Calculations on LuSbScTe (space group Pmma, orthorhombic) with DFT (r2SCAN) yield a volume of the conventional unit cell of 217.2 Å³ and a number of formula units Z of 2. With r2SCAN+U, we obtain for K2BaNpO5 (potassium barium neptunium oxide) (space group Immm, orthorhombic) a volume of the conventional unit cell of 327.8 Å³, a number of atoms in the cell of 18 and a volume per atom of 18.21 Å³. Calculations on chalcostibite CuS2Sb (space group Pnma, orthorhombic) with r2SCAN+rVV10 yield a volume of the conventional unit cell of 328.6 Å³, a number of atoms in the cell of 16 and a volume per atom of 20.54 Å³. With DFT (r2SCAN), we obtain for Rh4PtGa5 (space group P4/mmm) a volume of the conventional unit cell (10 atoms) of 138.2 Å³ and a volume per atom of 13.82 Å³. Calculations on Y6BiO12 (space group R-3) with hybrid DFT (HSE06) yield a volume of the conventional unit cell (hexagonal axes) of 788.3 Å³ and a number of formula units Z of 3. With r2SCAN+rVV10, we obtain for H4Li4O (space group R3m, rhombohedral) a volume of the conventional unit cell (hexagonal axes, 27 atoms) of 211.7 Å³. Calculations on alpha-PbSnF4 (space group P4/nmm) with rev-vdW-DF2 yield a volume of the conventional unit cell of 194.4 Å³ and a number of atoms in the cell of 12. Calculations on the Pt-Hf-Ga compound Pt2HfGa (space group P63/mmc, hexagonal) with DFT (r2SCAN) yield a volume of the conventional unit cell (8 atoms) of 136.0 Å³ and a volume per atom of 17.00 Å³. With vdW-DF-cx, we obtain for SSb (space group P-3m1, trigonal) a volume of the conventional unit cell of 298.2 Å³ and a number of formula units Z of 6. Calculations on Al7MnNb7O32W (space group Pm, monoclinic) with r2SCAN0 yield a volume of the conventional unit cell (48 atoms) of 562.6 Å³. With PBE+D3(BJ), we obtain for Se2Te2WZr (space group P2/m, monoclinic) a volume of the conventional unit cell of 140.5 Å³ and a number of formula units Z of 1. Calculations on YZrInGa (space group F-43m) with DFT (PBEsol) yield a volume of the conventional unit cell (16 atoms) of 348.7 Å³ and a volume per atom of 21.79 Å³. With PET-OMAD-S (machine-learned potential), we obtain for the Ti-Al compound Ti2Al (space group P63/mmc, hexagonal) a volume of the conventional unit cell of 96.52 Å³ and a number of formula units Z of 2. With DFT (r2SCAN), we obtain for Br4Rb2S (space group I4/mmm, tetragonal) a volume of the conventional unit cell of 528.8 Å³ and a number of formula units Z of 2. Calculations on Sr2Pt4AgSi3 (strontium platinum silver silicide) (space group P-4m2, tetragonal) with DFT (r2SCAN) yield a volume of the conventional unit cell of 191.1 Å³ and a number of formula units Z of 1. With vdW-DF-C09, we obtain for W4TaN5 (tungsten tantalum nitride) (space group P-6m2, hexagonal) a volume of the conventional unit cell (10 atoms) of 103.1 Å³. With r2SCAN+rVV10, we obtain for W2MoS6 (space group P-6m2) a volume of the conventional unit cell (9 atoms) of 167.9 Å³. Calculations on Mg4S2SeSnTe2 (space group Pm, monoclinic) with DFT (r2SCAN) yield a volume of the conventional unit cell (Z = 2) of 457.4 Å³. With PET-OMat-S (machine-learned potential), we obtain for stannite Cu2SiTe4Zn a volume of the conventional unit cell (16 atoms) of 436.2 Å³ and a volume per atom of 27.26 Å³. With DFT (r2SCAN), we obtain for Ti4MoSb (titanium molybdenum antimonide) (space group P4/mmm, tetragonal) a volume of the conventional unit cell of 103.2 Å³ and a number of formula units Z of 1. Calculations on GeO2 (space group P63/mmc, hexagonal) with rigid-ion Morse (force field) yield a volume of the conventional unit cell of 249.6 Å³ and a number of formula units Z of 4. With DFT (r2SCAN), we obtain for BiF2OTl (space group P4/nmm, tetragonal) a volume of the conventional unit cell (Z = 2) of 193.2 Å³. Calculations on the Y-Mg-In compound Y2Mg3In3 (space group Pmmm, orthorhombic) with DFT (r2SCAN) yield a volume of the conventional unit cell of 193.1 Å³ and a number of formula units Z of 1. With optB88-vdW, we obtain for La2O2Se (space group P-3m1) a volume of the conventional unit cell (5 atoms) of 104.2 Å³. With DFT (LDA), we obtain for CdScHf2N2 (cadmium scandium hafnium nitride) (space group P63/mmc, hexagonal) a volume of the conventional unit cell of 171.2 Å³ and a number of formula units Z of 2. Calculations on α-BeO4S with PET-MAD-S 1.6 (machine-learned potential) yield a volume of the conventional unit cell (12 atoms) of 139.8 Å³ and a volume per atom of 11.65 Å³. Calculations on CoNi3Si4 (cobalt nickel silicide) (space group R3, rhombohedral) with DFT (r2SCAN) yield a volume of the conventional unit cell (hexagonal axes) of 261.6 Å³ and a number of atoms in the cell of 24. With hybrid DFT (HSE06), we obtain for Li4RuO4 (lithium ruthenium oxide) (space group I4/m, tetragonal) a volume of the conventional unit cell of 182.1 Å³ and a number of formula units Z of 2. With optB88-vdW, we obtain for Co3RhAs4 (space group Pm) a volume of the conventional unit cell of 115.6 Å³ and a number of formula units Z of 1. Calculations on CaMgFeTe3 (calcium magnesium iron telluride) (space group P21/m, monoclinic) with DFT (r2SCAN) yield a volume of the conventional unit cell of 2069 Å³ and a number of formula units Z of 12. With PET-OMat-S (machine-learned potential), we obtain for B2GaInP4 (space group P1, triclinic) a volume of the conventional unit cell of 407.5 Å³ and a number of formula units Z of 3. Calculations on the Y-Mo-Sn compound YMoSn (space group P4/nmm, tetragonal) with SevenNet-l3i5 (machine-learned potential) (remark: doubtful: it relaxed to a cell whose proportions differ from the given one's by over 8%) yield a volume of the conventional unit cell of 139.5 Å³, a number of formula units Z of 2 and a volume per atom of 23.26 Å³.